DFT results

compound, symmetry, case, functional, remark, half the trace of the surface stress tensor (tensile positive) [N/m]
(1 0 0) half-Heusler TbNiSb surface, F-43m, a half-occupied layer of Ni termination above TbSb, r2SCAN meta-GGA, 4f levels left out, 0.0
(1 0 -2) CuV3O8 surface, P-1, O termination above O, r2SCAN meta-GGA, -, 0.2
CH3CoNa3O7P2, P21/m, "(001) surface, ending in 2 Na over O", r2SCAN+rVV10, -, 0.4
Nb5Ge3, I4/mcm, "(101) surface, ending in half a plane of Nb over Ge", r2SCAN meta-GGA, -, 2.4
(1 0 0) La2ZnGa10 surface, I4/mmm, La2ZnGa10 termination above La2ZnGa10, r2SCAN meta-GGA, -, 1.8
(10-12) AgIrSbO6 surface, P-31c, 2 O termination above 2 O and IrSb, r2SCAN meta-GGA, -, 0.0
(0 1 -1) Mo3S4 surface, P-1, S termination above S and 2 S, r2SCAN meta-GGA, -, 1.5
(10-11) ZrNb3O6 surface, R-3, O termination above O and ZrNb, r2SCAN meta-GGA, -, -0.3